Formula	Symmetry	Theory	Remark	Result
PtRhScMg	P4₂/mmc	SG4	-	volume of the conventional unit cell 126.1 Å³; number of atoms in the cell 8
Sn₄Rh₆YLa	P6/mmm	BLYP	-	volume of the conventional unit cell (12 atoms) 255.2 Å³
SrMgZn4P4	P2/m	DFT (PBEsol)	-	volume of the conventional unit cell (Z = 1) 185.2 Å³; volume per atom 18.52 Å³
Al3PAs2	I-4m2	DFT (LDA)	-	volume of the conventional unit cell 258.2 Å³; number of formula units Z 2; volume per atom 21.52 Å³
Al₂Ga₄P₅As	Pmm2	DFT (r2SCAN)	-	volume of the conventional unit cell 248.9 Å³; number of formula units Z 1; volume per atom 20.74 Å³
hexagonal chromium monotelluride	-	DFT (PBEsol)	not the ground state	volume of the conventional unit cell (Z = 2) 82.42 Å³
Cu₄Ni₃Rh	I4/mmm	DFT (r2SCAN)	doubtful	volume of the conventional unit cell 182.8 Å³; number of formula units Z 2; volume per atom 11.43 Å³
Sn₂Cu₄Tb₃Ge₂	Immm	DFT (r2SCAN)	-	volume of the conventional unit cell 417.8 Å³; number of atoms in the cell 22